Computed values

| Formula | Space group | Case | Method | Remark | Result | observed |
|---|---|---|---|---|---|---|
| Zr3TaN2 | Cmcm | - | HSE06 hybrid DFT | - | theoretical bandgap energy 0.00 eV | - |
| Ag4Cu2Sn2SOTe6 | Cm | - | HSE06 hybrid DFT | - | theoretical bandgap energy 0.00 eV | - |
| C5H12MnN2O9 | P-1 | - | r²SCAN+U+rVV10 | - | θ_CW -0.76 K | - |
| Rb2Mg5As4 | Cmcm | - | r²SCAN+rVV10 | - | conduction-band effective mass 0.16 mₑ | - |
| ZnMnTe2 | R3m | - | r2SCAN meta-GGA | - | θ_CW -397 K | - |
| CaTiGeO5 | C2/c | - | r2SCAN meta-GGA | - | cell volume per atom 12.1 Å^3/atom | - |
| Ta3Al2C | P4132 | - | r2SCAN meta-GGA | - | highest phonon energy ħω_max 88 meV | - |
| Ca0.5Pb0.5TiO3–KTa0.25Sb0.75O3 heterointerface on KTa0.25Sb0.75O3(001) | - | - | a dielectric-dependent hybrid + SOC | this method failed a lab check: barrier for electrons | conduction band discontinuity ΔE_c (positive if higher in KTa0.25Sb0.75O3) -0.991 eV | - |
| Y3Mg2Ag | P4/mmm | - | r2SCAN meta-GGA | - | hyperbolic window width 0.00 eV; mean imaginary part of the interband dielectric function from 800 to 2500 nm 26 | - |
| La2FeCuGe2 | P-6m2 | - | PET-OMat-S (machine-learned potential) | - | wavenumber of the lowest-lying optical phonon at the Brillouin zone centre (negative if imaginary) 78.29 cm⁻¹ | - |
| LaPtAu | Pmma | - | r2SCAN meta-GGA | - | volume-specific absorption cross-section σ_abs/V of a small sphere in H₂O (400–700 nm) 15 μm²/μm³; volume-specific absorption cross-section σ_abs/V of a small sphere in H₂O (700–1350 nm) 6.4 μm²/μm³ | - |
| MgNbMn4 | F-43m | - | r2SCAN meta-GGA | - | g(E_F) 0.58 per eV per atom | - |
| LaRh2Si2 | P4/nmm | - | r2SCAN meta-GGA | - | cell volume per atom 17.6 Å^3/atom | - |
| Hf0.83Ta0.17Ox glass | - | - | r²SCAN+rVV10 | a learned potential made the glass | vibrational specific heat (harmonic, T = 500 K) 0.323 kJ/(kg K); vibrational specific heat (harmonic, T = 600 K) 0.334 kJ/(kg K) | - |
| AgZnGaTe3 | Cm | holes | HSE06 + SOC | - | Seebeck coefficient S at T = 300 K and doping concentration 1e+18 cm⁻³ 396 μV K⁻¹; Seebeck coefficient S at T = 300 K and doping concentration 1e+19 cm⁻³ 218 μV K⁻¹; Seebeck coefficient S at T = 300 K and doping concentration 1e+20 cm⁻³ 104 μV K⁻¹; Seebeck coefficient S at T = 300 K and doping concentration 1e+21 cm⁻³ 25 μV K⁻¹ | - |
| Cs2HgOH | P21/m | - | r²SCAN+rVV10 | - | average Cs Bader charge 0.72 e; average Hg Bader charge -0.58 e; average O Bader charge -1.34 e; average H Bader charge 0.47 e | - |
| antifluorite sodium telluride | - | - | HSE06 hybrid DFT | - | theoretical minimum direct energy gap 2.93 eV | - |
| tetragonal Aurivillius-phase strontium bismuth titanate | - | - | HSE06 hybrid DFT | - | theoretical minimum direct energy gap 3.53 eV; theoretical band gap including spin-orbit coupling 2.44 eV; D_calc 7.62 g/cm³; E_compound − E_competing phases 54 meV/atom | SrBi4Ti4O15 (orthorhombic, four-layer bismuth layer structure, Cmc21): density 7.4456 g/cm³ (ceramic, X-ray density, X-ray diffraction) |
| rhombohedral LaGaO3 | R-3c | at 15 GPa | r2SCAN meta-GGA | - | wavenumber of the lowest-lying optical phonon at the Brillouin zone centre (negative if imaginary) 40.74 cm⁻¹; mean κ_lat (T = 300 K) 4.868 W/mK; κ_lat ⊥ c at 300 K 4.320 W/mK; lattice thermal conductivity κ_L along c at 300 K 5.963 W/mK; orientation-averaged phonon thermal conductivity at 300 K for isotopically pure material 4.886 W/mK | - |
| Mg5PtZn4 | P4/mmm | - | r2SCAN meta-GGA | - | perceptual lightness L* 93; CIE 1976 a* coordinate 2; b* value 1; CIELAB chroma C* 2 | - |
| GaAl5P6 | P-4m2 | at 1 GPa | DFT (PBEsol) | - | wavenumber of the lowest-lying optical phonon at the Brillouin zone centre (negative if imaginary) 76.44 cm⁻¹; mean κ_lat (T = 300 K) 42.16 W/mK; κ_lat ⊥ c at 300 K 47.71 W/mK; lattice thermal conductivity κ_L along c at 300 K 31.07 W/mK; orientation-averaged phonon thermal conductivity at 300 K for isotopically pure material 42.65 W/mK | - |
| ScSiNO2 | Imma | constrained to the LuSiNO2 lattice | DFT (PBEsol) | - | theoretical bandgap energy 1.38 eV | - |
| LaZrGe | I4/mmm | - | r2SCAN meta-GGA | - | germanium 4s occupation number per atom 1.4; DOS-weighted average of E − E_F over occupied Ge 4s states -8.16 eV; germanium 4p occupation number per atom 3.1; DOS-weighted average of E − E_F over occupied Ge 4p states -2.00 eV | - |
| C7H11MnN2O4P | P21 | - | r²SCAN+rVV10 | - | net magnetic moment μ 0.00 Bohr magnetons per atom | - |